First-principles data

- HfZr4Ta2Nb3Al30 [I4mm, tetragonal]: DFT-PBEsol volume of the unit cell 1310 Å³, number of formula units Z 2
- NaLaPb2O6 [P4/mmm, tetragonal]: DFT-PBEsol volume of the unit cell 149.4 Å³, number of formula units Z 1
- BaPd5Ga2 [Immm]: DFT-PBEsol volume of the unit cell (16 atoms) 287.4 Å³, volume per atom 17.96 Å³
- Pb4SeSTe2 [P4/mmm, tetragonal]: DFT (LDA) volume of the unit cell 235.9 Å³, number of formula units Z 1